* TaZr₂C₃ (#71): r2SCAN B_0 266 GPa
* Sn₂GaPd₉ (#107): r2SCAN B_0 169 GPa
* EuAl₂S₄ (europium thioaluminate) (#70): r2SCAN B_0 45 GPa
* Bi₂SnBa (#63): r²SCAN+rVV10 B_0 39 GPa